AuScF4 in Imma by DFT-r2SCAN → unit cell volume (Z = 4) 428.2 Å³, volume per atom 17.84 Å³
Ga3Al3P4Bi2 in Pmm2 by PET-MAD-S 1.6 (machine-learned potential) → unit cell volume 283.9 Å³, number of formula units Z 1, volume per atom 23.66 Å³